Computed values

zinc telluride (ZnTe) (P6₄22), -2% (101̄0) biaxial strain / r²SCAN / hole mass (harmonic mean over directions): 0.191 m_e / energy relative to the unstrained cell: 7.693 meV/atom / mean in-plane stress, positive in tension: -2.354 GPa [expt.: unstrained ZnTe (phase not stated): hole mass 0.6 m_e (300 K, zincblende and wurtzite not distinguished)]